First-principles data

With HSE06, we obtain for S migration by the interstitial mechanism in Ga2O3 (β-phase, charge +2) (remark: this method missed its lab check) a migration barrier along [0 1 0] of 0.84 eV. With r²SCAN+rVV10 with HSE06 band edges, we obtain for Pbca HfO2 (010) on Fm-3m PrN (100) (remark: 4f levels left out) a ΔEv (film relative to the substrate) of -2.27 eV and a ΔEc (film relative to the substrate) of 3.32 eV. With r2SCAN, we obtain for SnIn10S14 (space group Pm, #6) an average partial charge on indium by Bader partitioning of 1.25 e, an average partial charge on tin by Bader partitioning of 1.10 e and an average partial charge on sulfur by Bader partitioning of -0.97 e. Calculations on In4P3Sb (space group Amm2) (+1.5% biaxial strain in the (100) plane, other dimensions held) with r2SCAN yield a strain energy per atom of 5.228 meV per atom and an average of the two in-plane principal stresses (tension taken as positive) of 1.971 GPa. Calculations on Ni4CoPtFe2 (space group P4/mmm, #123) with LDA yield a lowest optical phonon frequency at Γ (imaginary shown as negative) of 125.3 1/cm. With HSE06 with spin–orbit coupling, we obtain for electrons in Ag2CdO4 (space group I41/a) a thermopower at 900 K for a doping level of 1e+18 cm⁻³ of -709 μV K⁻¹, a thermopower at 900 K for a doping level of 1e+19 cm⁻³ of -511 μV K⁻¹, a thermopower at 900 K for a doping level of 1e+20 cm⁻³ of -314 μV K⁻¹ and a thermopower at 900 K for a doping level of 1e+21 cm⁻³ of -135 μV K⁻¹. Calculations on an oxygen-on-iodine antisite (O_I) in TmOI (space group P4/nmm, #129) (at the defect's most favorable μ limit) with r²SCAN+rVV10 with HSE06 band edges yield a defect formation energy E^f for a mid-gap Fermi level of 2.36 eV. Calculations on a nitrogen-on-silicon antisite (N_Si) in α-Si3N4 (6c position, (x, y, z) = (0.08, 0.51, 0)) with HSE06 (remark: further charges may be stable) yield a ZPL of the conduction-band-to-defect transition (initial charge state 0) of 3.23 eV, a relaxation energy for electron capture in charge state 0 of 0.51 eV, an avg. phonon energy (e⁻ capture at q = 0) of 127 meV, a classical barrier for nonradiative electron capture in the 0 charge state of 3.64 eV, a vertical emission energy for radiative electron capture by the 0 state of 2.72 eV and a PL FWHM (300 K, electron capture, initial charge 0) of 0.60 eV. Calculations on FeTlBr4 (space group Pnna, #52) with HSE06 yield a largest magnitude of the magnetisation integrated over one Fe-centred atomic sphere of 3.92 μB and a largest magnitude of the magnetisation integrated over one Br-centred atomic sphere of 0.13 μB. With r²SCAN+rVV10, we obtain for Sn3Na2CsSb3 (space group P3m1, #156) a mass density of 4.83 g/cm³, a signed distance to the hull of all other phases (positive above) of 10 meV per atom and a crystal binding energy relative to isolated atoms of 2.78 eV atom⁻¹. With r²SCAN shifted to the HSE06 gap, we obtain for KNpGeO5 (space group C2/c) a 589 nm refractive index along an indicatrix axis inclined at 40° to b of 1.87, a RI at 589 nm (vibration direction 43° from a) of 1.88 and a RI at 589 nm (9° from the c axis) of 1.95. Calculations on Al2Cu2SeSTe2 (space group C2, #5) with LDA yield a heat of formation of -0.50 eV atom⁻¹. With r²SCAN with HSE06 band edges, we obtain for a sulfur-on-selenium antisite (S_Se) in Cu3PSe2S2 (space group Pmn21, #31) (at (0, 0.82, 0.13) on Wyckoff site 2a, growth optimized to form this defect) (remark: further charges may be stable) a defect formation energy E^f for a mid-gap Fermi level of -0.06 eV. With r2SCAN, we obtain for In5Ir3Sr2 (space group Cmc21, #36) a Fermi-level density of states g(EF) in the presence of SOC of 0.50 per eV per atom. With BEEF-vdW, we obtain for a (11-20)-oriented surface of PdLiRbF6 (space group P312, #149) (7.9 Å thick film) (remark: doubtful: it includes the strain energy of another functional's geometry) a surface formation energy of 0.82 J/m². Calculations on an I41/amd YSi2 (001)/Pm-3m BaMoO3 (100) stack with r²SCAN+rVV10 yield a work of separation of 2.35 J/m², a shortest nearest-neighbour distance across the interface of 1.88 Å and a contact potential difference Φ(film) − Φ(substrate) of 1.31 eV.